{"compound": "intermetallic Ru3Ni", "space_group": "P4/mmm", "method": "PBEsol+DMFT", "electronic heat capacity coefficient γ [mJ/(mol K²)]": 16.712}
{"compound": "hafnium molybdenum silicide (HfMoSi)", "space_group": "Pnma", "method": "r²SCAN", "specific heat at 300 K [J/(g K)]": 0.225, "electrons part of heat capacity [J/(mol K)]": 0.9}
{"compound": "titanium tin antimonide (Ti6SnSb2)", "system": "(10-10)-oriented film, thickness: approx. 12 Å, indexing: ordered cell, substitution: Hf for outermost Ti", "method": "PBEsol+DMFT", "electronic heat capacity coefficient γ [mJ/(mol K²)]": 38.916}
{"compound": "amorphous W-Ni alloy (26 at.% Ni, balance W)", "method": "r²SCAN", "remark": "a learned potential made the glass", "vibrational entropy at 300 K [k_B per atom]": 4.32, "zero-point energy [meV/atom]": 28.4}
{"compound": "intermetallic Ba2Au3", "space_group": "Cmcm", "method": "r²SCAN", "energy above hull [meV/atom]": 5, "cohesive energy [eV/atom]": 3.67, "states at Fermi level [per eV per atom]": 0.53, "unenhanced Sommerfeld coefficient [mJ/(mol K²)]": 6.30, "density [g/cm³]": 9.31, "formation energy with spin-orbit coupling [eV/atom]": -0.784}
{"compound": "K2Co(H2P2O7)2·2H2O", "space_group": "P-1", "method": "r²SCAN+U", "isochoric heat capacity (50 K) [J/(mol K)]": 93, "isochoric heat capacity (100 K) [J/(mol K)]": 198, "isochoric heat capacity (200 K) [J/(mol K)]": 332, "isochoric heat capacity (298 K) [J/(mol K)]": 425, "isochoric heat capacity (600 K) [J/(mol K)]": 586, "isochoric heat capacity (1000 K) [J/(mol K)]": 670}
{"compound": "YNi2Ga2C", "space_group": "P4/mmm", "method": "PBEsol+DMFT", "electronic heat capacity coefficient γ [mJ/(mol K²)]": 6.024}
{"compound": "Fe5Al6", "space_group": "Immm", "method": "PBEsol+DMFT", "electronic heat capacity coefficient γ [mJ/(mol K²)]": 96.05}
{"compound": "yttrium copper silicide (YCuSi)", "space_group": "P6_3/mmc", "method": "r²SCAN", "energy above hull [meV/atom]": 0.0, "cohesive energy [eV/atom]": 4.96, "states at Fermi level [per eV per atom]": 0.41, "unenhanced Sommerfeld coefficient [mJ/(mol K²)]": 2.91, "density [g/cm³]": 5.37}
{"compound": "CsNiCl3", "space_group": "P63/mmc", "method": "r²SCAN+U+rVV10", "isochoric heat capacity (50 K) [J/(mol K)]": 45.0, "isochoric heat capacity (100 K) [J/(mol K)]": 85.0, "isochoric heat capacity (200 K) [J/(mol K)]": 111.5, "isochoric heat capacity (298 K) [J/(mol K)]": 118.5, "isochoric heat capacity (600 K) [J/(mol K)]": 123.0, "isochoric heat capacity (1000 K) [J/(mol K)]": 124.0}
{"compound": "Sc3BBi", "space_group": "Pm-3m", "method": "r²SCAN", "energy above hull [meV/atom]": 15, "cohesive energy [eV/atom]": 4.76, "states at Fermi level [per eV per atom]": 0.56, "unenhanced Sommerfeld coefficient [mJ/(mol K²)]": 6.55, "density [g/cm³]": 5.77, "formation energy with spin-orbit coupling [eV/atom]": -0.627}
{"compound": "intermetallic SrCaMg2Ag4", "space_group": "R-3m", "method": "r²SCAN", "energy above hull [meV/atom]": 35, "cohesive energy [eV/atom]": 2.57, "states at Fermi level [per eV per atom]": 0.46, "unenhanced Sommerfeld coefficient [mJ/(mol K²)]": 8.64, "density [g/cm³]": 5.11}
{"compound": "RuPtP", "space_group": "F-43m", "method": "DFT-LDA", "lowest optical phonon at the zone centre (negative if imaginary) [cm⁻¹]": 218.0, "mean linear thermal expansion coefficient at 300 K [10⁻⁶/K]": 7.134, "mean Grüneisen parameter at 300 K": 2.208, "heat capacity at constant pressure at 300 K [J/(mol K)]": 68.94, "entropy at 298.15 K [J/(mol K)]": 84.99}
{"compound": "Cu6GeSi", "space_group": "P4/mmm", "method": "r²SCAN", "energy above hull [meV/atom]": 48, "cohesive energy [eV/atom]": 3.99, "states at Fermi level [per eV per atom]": 0.31, "unenhanced Sommerfeld coefficient [mJ/(mol K²)]": 5.76, "density [g/cm³]": 8.33}
{"compound": "Ag2Mg7Cd4I18Br6", "space_group": "P312", "system": "temperature: 300", "method": "self-consistent phonons (a learned potential corrected by PBEsol, on DFT's structure as the potential relaxed it when warm)", "vibrational entropy at 300 K by SCPH in a potential corrected to PBEsol [J/(mol K)]": 1758, "anharmonicity σ, without zero-point motion, at 300 K by SCPH in a potential corrected to PBEsol": 0.39}
{"compound": "lanthanum scandium oxide (La3ScO6)", "space_group": "Cmc2_1", "method": "r²SCAN", "vibrational entropy (50 K) [J/(mol K)]": 18, "vibrational entropy (100 K) [J/(mol K)]": 65, "vibrational entropy (200 K) [J/(mol K)]": 161, "vibrational entropy (298 K) [J/(mol K)]": 238, "vibrational entropy (600 K) [J/(mol K)]": 396, "vibrational entropy (1000 K) [J/(mol K)]": 519}